RbSm2Ag3Se5 (space group Cmcm) was studied in r2SCAN+rVV10, where its volume of the unit cell equals 1143 Å³ and its number of atoms in the cell equals 44. Cu2MgSiS4 (space group P-3m1) was studied in MACE-MPA-0 (machine-learned potential), where its volume of the unit cell (Z = 1) equals 157.3 Å³. Within r²SCAN, Fe6Ge2P (space group P-62m, no. 189) is found to have a volume of the unit cell (9 atoms) of 107.8 Å³. Mo2Al (space group P6_3/mmc, no. 194) was studied in SevenNet-l3i5 (machine-learned potential), where its volume of the unit cell equals 92.49 Å³, its number of formula units Z equals 2 and its volume per atom equals 15.42 Å³. IrAl8 (space group I4/mmm, no. 139) was studied in PET-OMat-S (machine-learned potential), where its volume of the unit cell equals 280.5 Å³ and its number of atoms in the cell equals 18. Within MACE-MPA-0 (machine-learned potential), lithium metaniobate (space group R3m, no. 160) is found to have a volume of the unit cell (hexagonal axes) of 195.8 Å³, a number of formula units Z of 3 and a volume per atom of 13.06 Å³. CaVO3 (space group P4mm, no. 99) was studied in r2SCAN+U+rVV10, where its volume of the unit cell equals 55.85 Å³, its number of formula units Z equals 1 and its volume per atom equals 11.17 Å³. orthorhombic lanthanum scandium oxide was studied in rev-vdW-DF2, where its volume of the unit cell (20 atoms) equals 266.6 Å³. Ra3Ac(BO3)3 (space group R-3) was studied in r²SCAN, where its volume of the unit cell (hexagonal axes) equals 1568 Å³ and its number of atoms in the cell equals 96. Within AM05, Rb2SiF2Cl4 (space group C2/m, no. 12) is found to have a volume of the unit cell (18 atoms) of 440.3 Å³ and a volume per atom of 24.46 Å³. Within r²SCAN, Hf5Zr5Sn6 (space group Amm2, no. 38) is found to have a volume of the unit cell of 713.6 Å³ and a number of formula units Z of 2. KV2Br2Cl4 (space group C2, no. 5) was studied in r²SCAN, where its volume of the unit cell (Z = 2) equals 502.9 Å³. Within BLYP, Ca5TeSe4 (space group Immm, no. 71) is found to have a volume of the unit cell of 577.7 Å³, a number of formula units Z of 2 and a volume per atom of 28.88 Å³. TiTa3C4 (space group C2/m, no. 12) was studied in r²SCAN, where its volume of the unit cell (16 atoms) equals 174.8 Å³. FeNi4 (space group I4/m, no. 87) was studied in LDA, where its volume of the unit cell (Z = 2) equals 102.4 Å³ and its volume per atom equals 10.24 Å³. rock salt silver monobromide was studied in PBE, where its volume of the unit cell equals 202.6 Å³, its number of atoms in the cell equals 8 and its volume per atom equals 25.32 Å³.